Calculated properties

r2SCAN+U predicts that monoclinic PbEu(OH)<sub>2</sub>Br<sub>2</sub> (space group Cm) has a molecular-field ordering temperature of 1.6 K and a Weiss temperature of 1.6 K.
r2SCAN gives CeF₈K₂Rb (space group I-4m2) a molecular-field ordering temperature of 126 K, a Weiss temperature of 126 K and a magnon bandwidth W of 1130 meV.
r2SCAN predicts that CrNi6Zn (space group P4/mmm) has a molecular-field ordering temperature of 480 K, a Weiss temperature of 480 K and a magnon bandwidth W of 176 meV.
r2SCAN predicts that V2MoPd (space group P4/mmm) has a molecular-field ordering temperature of 316 K, a Weiss temperature of 158 K and a magnon bandwidth W of 269 meV.